With DFT-r2SCAN, we obtain for rhombohedral LaGaO3 in R-3c a specific heat at 300 K of 0.401 J/(g K). With r2SCAN+rVV10, we obtain for Ga2SbAs in I-42d a specific heat at 300 K of 0.281 J/(g K). With DFT-r2SCAN, we obtain for inverse spinel Zn$_{2}$SnO$_{4}$ in Imma, #74 a specific heat at 300 K of 0.443 J/(g K). With DFT-r2SCAN, we obtain for hexagonal VSe in P6$_{3}$/mmc, #194 a specific heat at 300 K of 0.365 J/(g K).